Simulation summary

GGA-PBEsol gives tetragonal CdSO₄ (space group I4̄, No. 82) a cell volume of 213.0 Å³, a number of formula units Z of 2 and a volume per atom of 17.75 Å³.
r2SCAN+rVV10 gives tetragonal CdBeTe₂ (space group P4̄2c, No. 112) a conventional cell volume of 446.9 Å³ and a number of atoms in the cell of 16.
GGA-PBE predicts that cubic LiFePd₆ (space group Fm3̄m, No. 225) has a unit cell volume (32 atoms) of 467.8 Å³ and a volume per atom of 14.62 Å³.
r²SCAN gives trigonal CuGaSe₂ (space group P3m1, No. 156) a cell volume V (Z = 1) of 88.44 Å³.
SevenNet-l3i5+D3(BJ) (machine-learned potential) gives monoclinic BaTiTa₂O₈ (space group C2/m, No. 12) a unit cell volume of 400.3 Å³ and a number of formula units Z of 2.
PET-OMat-S (machine-learned potential) gives trigonal Mo₃ZrNb₂N₆ (space group P3m1, No. 156) a unit-cell volume (Z = 1) of 130.5 Å³.
PET-OMAD-S (machine-learned potential) predicts that HfMoCN (space group P3m1) has a volume of the unit cell of 43.87 Å³ and a number of atoms in the cell of 4.
r²SCAN gives Sn2C (space group P-3m1) a cell volume of 693.1 Å³, a number of formula units Z of 8 and a volume per atom of 28.88 Å³.
GGA-PBEsol gives orthorhombic Pt₃Pd₇ (space group Amm2, No. 38) a volume of the unit cell (Z = 2) of 292.9 Å³ and a volume per atom of 14.65 Å³.
HSE predicts that tetragonal Pd₅Sn₇ (space group I4mm, No. 107) has a cell volume V of 502.3 Å³ and a number of atoms in the cell of 24.
SevenNet-l3i5 (machine-learned potential) predicts that δ′-NbN (space group P6₃/mmc, No. 194) has a conventional cell volume (Z = 2) of 43.82 Å³.
HSEsol gives triclinic La₄Cu₆MnS₁₀ (space group P1̄, No. 2) a cell volume of 395.4 Å³ and a number of formula units Z of 1.
r²SCAN gives cubic Pa₇Tl (space group Fm3̄m, No. 225) a volume of the unit cell (Z = 4) of 789.1 Å³.
r2SCAN+rVV10 gives rhombohedral Rb₄NaNp₃Se₈ (space group R3̄m, No. 166) a unit cell volume (hexagonal axes) of 1495 Å³ and a number of formula units Z of 3.
LDA gives tetragonal SrZr₂Pt₂ (space group I4/mmm, No. 139) a cell volume of 227.3 Å³ and a number of formula units Z of 2.
GFN1-xTB (tight binding) gives CoNiSi4 (space group I41/amd) a unit cell volume (Z = 4) of 339.6 Å³.